DFT results

When Mo5Si2 in Pmm2 is calculated with r2SCAN, the unit cell volume is 1014 Å³, the number of atoms in the cell is 70 and the volume per atom is 14.48 Å³. We ran PET-OMAD-S (machine-learned potential) on SnCu2MgTe4 in I-42m and found that its unit cell volume (16 atoms) is 471.0 Å³. When CuAu-ordered InCuS2 is calculated with HSE06, the volume of the conventional unit cell (4 atoms) is 86.08 Å³. We ran r2SCAN on Au2O3 in Fdd2 and found that its cell volume (Z = 8) is 531.2 Å³. When CoTa5 in C2/m is calculated with HISS, the cell volume V is 200.3 Å³ and the number of formula units Z is 2. We ran PET-MAD-S 1.6+D3(BJ) (machine-learned potential) on C2H12Tl2N2 in P21/c and found that its conventional cell volume (36 atoms) is 400.2 Å³. We ran PET-MAD-S 1.6 (machine-learned potential) on W2PbSrS8 in I-4 and found that its conventional cell volume (Z = 2) is 618.2 Å³. When BaH2 in Pnma is calculated with PBEsol, the cell volume is 213.9 Å³, the number of atoms in the cell is 12 and the volume per atom is 17.83 Å³. We ran optB88-vdW on RhZr2Mg in P4mm and found that its unit cell volume is 78.56 Å³ and its number of formula units Z is 1. We ran PBEsol on WTiPS in P-6m2 and found that its volume of the unit cell is 122.3 Å³ and its number of formula units Z is 2. We ran CHGNet 0.3.0 (machine-learned potential) on MgZnAl4O8 in F-43m and found that its volume of the conventional unit cell is 545.6 Å³ and its number of formula units Z is 4. We ran r²SCAN+rVV10 on La2LiTe3 in Immm and found that its cell volume (12 atoms) is 389.0 Å³ and its volume per atom is 32.42 Å³. We ran r2SCAN on RuTaCN in P3m1 and found that its cell volume V is 43.33 Å³, its number of atoms in the cell is 4 and its volume per atom is 10.83 Å³. When ZnCrTi2 in P4/mmm is calculated with AM05, the volume of the unit cell (Z = 1) is 56.91 Å³. When CuAuAgSbSe4 in I-4 is calculated with BEEF-vdW, the cell volume V is 436.2 Å³, the number of atoms in the cell is 16 and the volume per atom is 27.26 Å³. When CoFe in C2/m is calculated with PBE, the unit cell volume (Z = 8) is 182.4 Å³. When GaAlIn8Sb10 in Cm is calculated with MACE-MPA-0+D3(BJ) (machine-learned potential), the volume of the unit cell is 1338 Å³ and the number of formula units Z is 2. We ran r2SCAN on In7Nb2C in R3m and found that its cell volume V (hexagonal axes, Z = 3) is 660.0 Å³. When SnLi8GeO8 in Amm2 is calculated with PBEsol, the volume of the unit cell is 361.7 Å³ and the number of formula units Z is 2. We ran PBEsol on Mg2SSe in P3m1 and found that its conventional cell volume is 97.15 Å³, its number of formula units Z is 1 and its volume per atom is 24.29 Å³. We ran MS-B86bl on Ag5Ca in P6/mmm and found that its volume of the unit cell (6 atoms) is 125.3 Å³. When Ba4Zn in I4/m is calculated with PET-OMAD-S (machine-learned potential), the unit-cell volume (10 atoms) is 468.6 Å³. When RhRuZr2 in Fm-3m is calculated with SG4, the volume of the unit cell (16 atoms) is 273.3 Å³. We ran r2SCAN on Al3ScN4 in P-43m and found that its volume of the unit cell is 91.07 Å³, its number of atoms in the cell is 8 and its volume per atom is 11.38 Å³. When NbGaO2 in R3m is calculated with r2SCAN, the cell volume V (hexagonal axes, Z = 3) is 160.9 Å³ and the volume per atom is 13.41 Å³. We ran PET-MAD-S 1.6 (machine-learned potential) on GeGa2Te4 in I-4m2 and found that its unit cell volume (14 atoms) is 389.4 Å³. When CdTl3Li3I8 in R-3m is calculated with r²SCAN+rVV10, the unit cell volume (hexagonal axes, Z = 3) is 1584 Å³. When PtNi6Fe in P4/mmm is calculated with r2SCAN, the volume of the conventional unit cell (Z = 1) is 91.04 Å³. We ran HSE06 on GaHg2AgTe4 in I-42m and found that its volume of the conventional unit cell is 529.0 Å³ and its number of formula units Z is 2. We ran PET-MAD-S 1.6 (machine-learned potential) on W2InLiO6 in Fm-3m and found that its unit-cell volume is 484.0 Å³, its number of formula units Z is 4 and its volume per atom is 12.10 Å³. We ran SevenNet-0 (machine-learned potential) on CuRhIrSc3 in C2/m and found that its unit cell volume is 412.6 Å³ and its number of formula units Z is 4. We ran r2SCAN on Cu3PtSr2 in R-3m and found that its unit-cell volume (hexagonal axes, Z = 3) is 343.6 Å³.